crystal & symmetry & system & theory & remark & m$_{e}$* [m_e] \\
\hline
Cu2BiAlSe4 & I-42m & - & PBEsol & doubtful: the gap is so narrow that the bands may be inverted & 0.67 \\
C$_{13}$H$_{6}$F$_{3}$I$_{2}$N & P2$_{1}$2$_{1}$2$_{1}$, no. 19 & at a pressure of 2 GPa & rVV10 & - & 3.62 \\
kyanite-type Al$_{2}$GeO$_{5}$ & - & - & r2SCAN & - & 0.44 \\
Na$_{2}$PuF$_{8}$ & I4/mmm, no. 139 & - & r2SCAN & - & 33.00 \\
HfWO5 & C2/m & +1% uniaxial strain along [001], other dimensions held & PBEsol & doubtful & 1.33 \\
Cs$_{2}$KAt$_{3}$ & P-3m1, no. 164 & - & PBEsol & - & 0.27 \\
C14H12MnNO3 & P-1 & - & r2SCAN+rVV10 & - & 20.00 \\
C$_{9}$H$_{8}$BrNTe & P-1, no. 2 & - & HSE06+D3(BJ) & - & 1.68 \\
AgMg$_{2}$GaS$_{4}$ & I-42m, no. 121 & - & HSE06 & - & 0.24 \\
Na2CaWF8 & Pmmm & - & r2SCAN+U & - & 1.90 \\
y-yttrium disilicate & - & - & PBEsol & - & 0.47 \\
Pb5Zr3Ti2O15 & Cm & - & r2SCAN & - & 2.30 \\
C$_{20}$H$_{12}$N$_{2}$O$_{2}$ & P-1, no. 2 & - & r2SCAN+rVV10 & - & 3.60 \\
Rb$_{5}$AgO$_{2}$(CO$_{3}$) & Pmm2, no. 25 & - & r2SCAN+rVV10 & - & 1.20 \\
C11H14Cl3NO3 & P21 & - & r2SCAN+rVV10 & - & 7.80 \\
CsLaTe$_{2}$ & R3m, no. 160 & - & LDA & - & 0.66 \\
Rb3CuCd2F9 & C2/m & - & r2SCAN & - & 7.70 \\
Au$_{2}$AlBSe$_{4}$ & I-4, no. 82 & cell parameters taken from Ag$_{2}$AlBSe$_{4}$ & PBEsol & doubtful: the gap is so narrow that the bands may be inverted & 0.05 \\
Sr$_{2}$Ge$_{2}$S$_{5}$ & P2$_{1}$/c, no. 14 & - & r2SCAN & - & 0.95 \\
CsNpTe2 & P63/mmc & - & r2SCAN+rVV10 & - & 0.45 \\
CsLaPo2 & R-3m & - & r2SCAN+rVV10 & - & 0.55 \\
Sr3Cu2Cd2As4 & P-3m1 & - & r2SCAN & - & 0.35 \\
Cs$_{3}$RbO$_{2}$ & P-4m2, no. 115 & - & r2SCAN+rVV10 & - & 0.37 \\
Mg2HfTiN4 & P2/m & - & r2SCAN & - & 0.49 \\
AlSb$_{2}$O$_{4}$Br & P4/mmm, no. 123 & - & TASK & - & 0.29 \\
ZrSnSe$_{2}$S$_{2}$ & P-4, no. 81 & at a pressure of 3 GPa & rSCAN & - & 0.57 \\
SrRuO$_{4}$ & I4$_{1}$/a, no. 88 & - & r2SCAN & - & 4.30 \\
Pb5S4Te & R-3m & - & PBEsol & doubtful & 0.12 \\
LiAcBe2H8 & P-3 & - & r2SCAN & - & 1.20 \\
Li$_{2}$ZnIn$_{2}$Se$_{4}$S & Cm, no. 8 & - & LMBJ & - & 0.30 \\
Li4La3SbO8 & I4mm & - & HSE06 & - & 0.61 \\
LaTiNO$_{2}$ & I2$_{1}$2$_{1}$2$_{1}$, no. 24 & +2% isotropic strain within the (001) plane & r2SCAN & - & 0.96 \\